Computed values

| Formula | Space group | Method | Result |
|---|---|---|---|
| Ti20Mo4N23 | P4/mmm | r2SCAN meta-GGA | unit cell volume 455.4 Å³; number of atoms in the cell 47 |
| ScPt2Si2 | P4/nmm | r2SCAN meta-GGA | unit cell volume (Z = 2) 161.4 Å³ |
| Ca2Sc3Ge4 | Pnma | r2SCAN meta-GGA | volume of the conventional unit cell 780.8 Å³; number of formula units Z 4 |
| NiSn8Sb | C222 | MACE-MPA-0 (machine-learned potential) | unit cell volume 524.7 Å³; number of formula units Z 2 |
| AgCdGaTe3 | Cm | r2SCAN meta-GGA | unit cell volume (12 atoms) 387.4 Å³; volume per atom 32.28 Å³ |
| AlN | P63/mmc | optB88-vdW | unit-cell volume 59.99 Å³; number of atoms in the cell 4; volume per atom 15.00 Å³ |
| Mg5SSe4 | Immm | PET-OMat-S (machine-learned potential) | unit cell volume 405.6 Å³; number of formula units Z 2 |
| YGaO3 | I4/mcm | DFT (PBE) | unit cell volume (20 atoms) 225.6 Å³; volume per atom 11.28 Å³ |
| WO3 | P21/c | r²SCAN+U+rVV10 | cell volume (Z = 4) 203.4 Å³; volume per atom 12.71 Å³ |
| InGaAl4P2Sb4 | Cm | HSE06 hybrid DFT | unit cell volume 645.4 Å³; number of atoms in the cell 24 |
| ZrCuAl2 | P4/nmm | DFT (PBE) | volume of the unit cell 134.6 Å³; number of formula units Z 2 |
| CsTaSe3 | P63/mmc | HSE06 hybrid DFT | cell volume V (10 atoms) 317.1 Å³; volume per atom 31.71 Å³ |